{"formula": "RbAl(SeO4)2", "sg": "P-3", "xc": "r2SCAN", "total magnetic moment per formula unit [μB]": 0.00}
{"formula": "Rb2KScF6", "sg": "R3, no. 146", "xc": "r2SCAN", "total magnetic moment per formula unit [μB]": 0.00}
{"formula": "YFe3", "sg": "R-3m, no. 166", "xc": "B3LYP", "total magnetic moment per formula unit [μB]": 6.63}
{"formula": "BaCu2P2", "sg": "I4/mmm", "xc": "r²SCAN+rVV10", "total magnetic moment per formula unit [μB]": 0.00}
{"formula": "L12 FePd3", "xc": "PBE0", "total magnetic moment per formula unit [μB]": 4.63}
{"formula": "AuCoP", "sg": "F-43m, no. 216", "xc": "r2SCAN", "remark": "another spin order may be lower", "total magnetic moment per formula unit [μB]": 1.59}
{"formula": "Co2NiAl2", "sg": "R3m, no. 160", "xc": "PBEsol+SOC", "remark": "another spin order may be lower", "total magnetic moment per formula unit [μB]": 1.98}
{"formula": "Cu2B2TeSe3", "sg": "P2_1, no. 4", "xc": "HSE06", "total magnetic moment per formula unit [μB]": 0.00}
{"formula": "ScHfTi2Sb2", "sg": "I4mm, no. 107", "xc": "PBEsol", "total magnetic moment per formula unit [μB]": 0.00}
{"formula": "FeZn3Te4", "sg": "P-42m, no. 111", "xc": "HISS", "total magnetic moment per formula unit [μB]": 0.00}
{"formula": "Ba2Ca2Al15", "sg": "R-3m, no. 166", "xc": "PBEsol", "total magnetic moment per formula unit [μB]": 0.00}
{"formula": "NaOsO3", "sg": "Pnma", "xc": "PBE0", "remark": "in its own antiferromagnetic order", "total magnetic moment per formula unit [μB]": 0.00}
{"formula": "Sr2Pd4P3", "sg": "I-4m2, no. 119", "xc": "r2SCAN", "total magnetic moment per formula unit [μB]": 0.00}
{"formula": "Zr2Nb4In", "sg": "I4/mmm, no. 139", "xc": "r²SCAN+rVV10", "total magnetic moment per formula unit [μB]": 0.00}
{"formula": "VAlO3", "sg": "R-3, no. 148", "xc": "r2SCAN", "remark": "other calculations of this phase find no net moment", "total magnetic moment per formula unit [μB]": 2.0}
{"formula": "AlBN2", "sg": "Pmc2_1, no. 26", "xc": "HSE06", "total magnetic moment per formula unit [μB]": 0.00}